Simulation summary

Task: estimate the HSE06 hybrid DFT result for FePtAl2 (P4/mmm).
Answer: computed band gap 0.00 eV